At the an optimally tuned hybrid (PBE-based, with a spin-orbit correction) level, In3AlF6 (R-3) shows a calculated difference between the minimum direct gap and the fundamental gap with the optimally tuned hybrid functional of 0.46 eV.